Q: What does DFT (PBE) give for cubic tetracobalt nitride (space group P-43m)?
A: The unit-cell volume (Z = 1) is 52.40 Å³.

Q: What does DFT (r2SCAN) give for orthorhombic Ba3CaZn3 (space group Cmcm)?
A: The unit-cell volume (28 atoms) is 1026 Å³ and the volume per atom is 36.65 Å³.

Task: estimate the MACE-MPA-0 (machine-learned potential) result for Au6InSn (space group P4/mmm).
Answer: unit-cell volume (Z = 1) 154.5 Å³ and volume per atom 19.31 Å³

Task: estimate the DFT (r2SCAN) result for LiAg4F7 (space group P1).
Answer: unit-cell volume 159.2 Å³ and number of atoms in the cell 12

Task: estimate the DFT (PBEsol) result for tetragonal tungstia (space group P4/nmm).
Answer: unit-cell volume (8 atoms) 111.5 Å³

Task: estimate the DFT (PBEsol) result for Cu3In (space group Pm-3m).
Answer: unit-cell volume (Z = 1) 54.60 Å³ and volume per atom 13.65 Å³

Q: What does PBE+D3 give for rhombohedral lithium metaarsenate (space group R3m)?
A: The unit-cell volume (hexagonal axes) is 205.8 Å³ and the number of atoms in the cell is 15.

Q: What does DFT (r2SCAN) give for monoclinic CsHgTl (space group C2/m)?
A: The unit-cell volume (Z = 4) is 488.4 Å³.

Q: What does DFT (r2SCAN) give for cubic wolfram (space group Pm-3n)?
A: The unit-cell volume (8 atoms) is 129.1 Å³.

Q: What does TPSS give for orthorhombic W3Mo2 (space group Fmmm)?
A: The unit-cell volume (20 atoms) is 317.4 Å³.

Q: What does MACE-MPA-0+D3(BJ) (machine-learned potential) give for orthorhombic Y2SeO5 (space group Aem2)?
A: The unit-cell volume (64 atoms) is 928.7 Å³ and the volume per atom is 14.51 Å³.

Task: estimate the DFT (r2SCAN) result for cubic NaRa (space group Pm-3m).
Answer: unit-cell volume (2 atoms) 115.4 Å³

Q: What does DFT (PBE) give for tetragonal Mg2CdSbCl3 (space group P4/mmm)?
A: The unit-cell volume is 177.7 Å³ and the number of formula units Z is 1.

Q: What does DFT (r2SCAN) give for orthorhombic tricalcium borate (space group Pnnm)?
A: The unit-cell volume is 272.1 Å³ and the number of atoms in the cell is 22.

Task: estimate the r2SCAN+U result for triclinic Tl2NiPu3O12 (space group P-1).
Answer: unit-cell volume (Z = 1) 306.4 Å³

Q: What does DFT (r2SCAN) give for Ru4Ni2Al5Ga (space group I4/mmm)?
A: The unit-cell volume (24 atoms) is 308.5 Å³ and the volume per atom is 12.86 Å³.

Task: estimate the PET-OMat-S (machine-learned potential) result for tetragonal AgCrRh2 (space group P4/mmm).
Answer: unit-cell volume (4 atoms) 57.49 Å³ and volume per atom 14.37 Å³

Task: estimate the r2SCAN+SOC result for trigonal Ir7Rh2 (space group P-31m).
Answer: unit-cell volume 127.0 Å³ and number of formula units Z 1

Task: estimate the r2SCAN+rVV10 result for monoclinic BiAsTe3 (space group P21/m).
Answer: unit-cell volume 329.4 Å³ and number of atoms in the cell 10

Q: What does r2SCAN+rVV10 give for orthorhombic hafnium pentatelluride (space group Cmcm)?
A: The unit-cell volume is 807.4 Å³ and the number of formula units Z is 4.

Task: estimate the DFT (r2SCAN) result for monoclinic CoAu5 (space group C2/m) (remark: doubtful: the cell may not be fully relaxed).
Answer: unit-cell volume (Z = 2) 200.2 Å³

Q: What does DFT (r2SCAN) give for tetragonal EuY2S4 (space group I-42d)?
A: The unit-cell volume is 604.0 Å³ and the number of formula units Z is 4.

Q: What does DFT (r2SCAN) give for rhombohedral Ti2Al6SiC (space group R-3m)?
A: The unit-cell volume (hexagonal axes, 30 atoms) is 456.9 Å³.

Q: What does PET-OMAD-S (machine-learned potential) give for trigonal MgHg2S2Se (space group P3m1)?
A: The unit-cell volume (6 atoms) is 153.1 Å³.

Task: estimate the hybrid DFT (HSE06) result for Ca6Se4S (space group C2).
Answer: unit-cell volume (22 atoms) 605.0 Å³ and volume per atom 27.50 Å³

Task: estimate the DFT (r2SCAN) result for trigonal In2Te (space group P-3m1).
Answer: unit-cell volume 93.45 Å³ and number of formula units Z 1

Task: estimate the PET-OMat-S (machine-learned potential) result for rhombohedral InVO3 (space group R3c).
Answer: unit-cell volume (hexagonal axes) 356.3 Å³ and number of atoms in the cell 30

Task: estimate the DFT (PBEsol) result for Ge3Si2C3 (space group P3m1).
Answer: unit-cell volume (Z = 1) 110.2 Å³

Task: estimate the r2SCAN+rVV10 result for natisite-type Li2TiGeO5.
Answer: unit-cell volume (Z = 2) 191.0 Å³ and volume per atom 10.61 Å³

Task: estimate the SevenNet-0 (machine-learned potential) result for tetragonal GaAlP2 (space group P-4m2).
Answer: unit-cell volume (4 atoms) 83.54 Å³

Task: estimate the DFT (r2SCAN) result for tetragonal LuPaO4 (space group I41/amd).
Answer: unit-cell volume 301.0 Å³ and number of atoms in the cell 24

Q: What does DFT (PBEsol) give for cubic chromium(IV) oxide (space group Pa-3)?
A: The unit-cell volume (Z = 4) is 102.6 Å³.